At the r2SCAN + SOC level, positive charge carriers (holes) in tetragonal ordered Hf0.5Ti0.5O2 (I-4m2) shows an absolute Seebeck coefficient S(T = 300 K) at doping level N = 1e+18 cm⁻³ of 677 uV/K, an absolute Seebeck coefficient S(T = 300 K) at doping level N = 1e+19 cm⁻³ of 479 uV/K, an absolute Seebeck coefficient S(T = 300 K) at doping level N = 1e+20 cm⁻³ of 284 uV/K and an absolute Seebeck coefficient S(T = 300 K) at doping level N = 1e+21 cm⁻³ of 114 uV/K.
At the r2SCAN + SOC level, holes in K2Cd(N3)4 (C2/m) shows an absolute Seebeck coefficient S(T = 300 K) at doping level N = 1e+18 cm⁻³ of 707 uV/K, an absolute Seebeck coefficient S(T = 300 K) at doping level N = 1e+19 cm⁻³ of 508 uV/K, an absolute Seebeck coefficient S(T = 300 K) at doping level N = 1e+20 cm⁻³ of 313 uV/K and an absolute Seebeck coefficient S(T = 300 K) at doping level N = 1e+21 cm⁻³ of 132 uV/K.
According to r2SCAN + SOC, electron transport in monoclinic ZrTe5 (zirconium pentatelluride) (Cm) (remark: The undoped crystal's own electrons and holes change the coefficient by 10 μV/K or more up to 10¹⁸ per cm³ at 300 K, up to 10¹⁹ at 600 K and up to 10²⁰ at 900 K, and the second set's often at heavier doping and lower temperature too. Those values, of which some even have their sign reversed, hang on the gap, and on giving electrons and holes the same relaxation time. r2SCAN usually makes a gap too narrow. HSE06 gives these bands a gap of 0.29 eV) has an absolute Seebeck coefficient S(T = 300 K) at doping level N = 1e+18 cm⁻³ of -378 uV/K, an absolute Seebeck coefficient S(T = 300 K) at doping level N = 1e+19 cm⁻³ of -241 uV/K, an absolute Seebeck coefficient S(T = 300 K) at doping level N = 1e+20 cm⁻³ of -113 uV/K and an absolute Seebeck coefficient S(T = 300 K) at doping level N = 1e+21 cm⁻³ of -46 uV/K.
According to HSE06 + SOC, electrons in Ca2ZrO4 (Pbam) has an absolute Seebeck coefficient S(T = 300 K) at doping level N = 1e+18 cm⁻³ of -506 uV/K, an absolute Seebeck coefficient S(T = 300 K) at doping level N = 1e+19 cm⁻³ of -310 uV/K, an absolute Seebeck coefficient S(T = 300 K) at doping level N = 1e+20 cm⁻³ of -138 uV/K and an absolute Seebeck coefficient S(T = 300 K) at doping level N = 1e+21 cm⁻³ of -49 uV/K.